crystal  symmetry  method  magnitude of the RPA energy difference between FM and the most stable non-FM spin configuration [meV per magnetic atom]
CoMnO3  R-3  derived from the RPA on the spins' coupling (on r2SCAN+U's orbitals)  84